Simulation summary

Q: What does DFT-r2SCAN give for In2Sn in I4/mmm, #139?
A: The 5p-projected electron count per Sn site in the occupied bands is 2.3 and the centre of gravity of the occupied Sn 5p states with respect to the Fermi energy is -3.16 eV.